Simulation summary

Calculations on a tellurium monovacancy in SnSb$_2$Te$_4$ (R$\bar{3}$m) (6c site (0, 0, 0.13)) with r2SCAN+rVV10 with HSE06 band edges (remark: further charges may be stable) yield a zero phonon line (electron capture at charge +1) of 0.31 eV, a relaxation energy (electron capture at charge +1) of 0.16 eV, a mean phonon energy (electron capture at charge +1) of 12 meV, a lower bound on the Huang Rhys factor (electron capture at charge +1) of 13.3 and a classical barrier to nonradiative capture (electron capture at charge +1) of 0.03 eV. With r2SCAN+rVV10 with HSE06 band edges, we obtain for Be on B's site in CaB5O8(OH)·H2O (P21/c) (site 4e at 0.09 0.15 0.55) (remark: further charges may be stable) a zero phonon line (electron capture at charge 0) of 6.02 eV, a relaxation energy (electron capture at charge 0) of 1.88 eV, a mean phonon energy (electron capture at charge 0) of 105 meV, a classical barrier to nonradiative capture (electron capture at charge 0) of 2.28 eV, an emission peak if radiative (electron capture at charge 0) of 4.14 eV and an emission width at 300 K (electron capture at charge 0) of 1.07 eV. Calculations on O on As's site in Cd2Si2AsP3 (C2) with r2SCAN with HSE06 band edges (remark: further charges may be stable) yield a zero phonon line (hole capture at charge -1) of 1.52 eV, a relaxation energy (hole capture at charge -1) of 0.82 eV, a mean phonon energy (hole capture at charge -1) of 24 meV, a lower bound on the Huang Rhys factor (hole capture at charge -1) of 34.0, a classical barrier to nonradiative capture (hole capture at charge -1) of 0.15 eV and an emission peak if radiative (hole capture at charge -1) of 0.69 eV. With HSE06, we obtain for interstitial iron in 4H-silicon carbide (P6$_3$mc) a zero phonon line (hole capture at charge 0) of 2.08 eV, a relaxation energy (hole capture at charge 0) of 0.70 eV and an emission width at 300 K (hole capture at charge 0) of 0.53 eV. Calculations on a cadmium self-interstitial in ordered Mg$_{0.5}$Cd$_{0.5}$Te (R3m) with r2SCAN+rVV10 with HSE06 band edges (remark: further charges may be stable) yield a zero phonon line (hole capture at charge +1) of 1.56 eV, a relaxation energy (hole capture at charge +1) of 0.33 eV, a mean phonon energy (hole capture at charge +1) of 18 meV, a classical barrier to nonradiative capture (hole capture at charge +1) of 1.16 eV and an emission peak if radiative (hole capture at charge +1) of 1.23 eV. With r2SCAN with HSE06 band edges, we obtain for N on O's site in BiGaTeO6 (P312) (remark: further charges may be stable) a zero phonon line (electron capture at charge 0) of 2.44 eV and a mean phonon energy (electron capture at charge 0) of 48 meV. Calculations on In vacancy in Sr3In2P4 (Pnnm) with r2SCAN+rVV10 with HSE06 band edges yield a zero phonon line (hole capture at charge -3) of 0.89 eV, a relaxation energy (hole capture at charge -3) of 0.24 eV, a mean phonon energy (hole capture at charge -3) of 19 meV, a lower bound on the Huang Rhys factor (hole capture at charge -3) of 12.5, a classical barrier to nonradiative capture (hole capture at charge -3) of 0.44 eV and an emission peak if radiative (hole capture at charge -3) of 0.65 eV. Calculations on a germanium monovacancy in PtIn$_6$Ge$_2$O$_9$ (Fm$\bar{3}$m) with r2SCAN with HSE06 band edges (remark: further charges may be stable) yield a zero phonon line (electron capture at charge -3) of 1.52 eV, a relaxation energy (electron capture at charge -3) of 0.97 eV, a mean phonon energy (electron capture at charge -3) of 52 meV, a lower bound on the Huang Rhys factor (electron capture at charge -3) of 18.7 and a classical barrier to nonradiative capture (electron capture at charge -3) of 0.08 eV.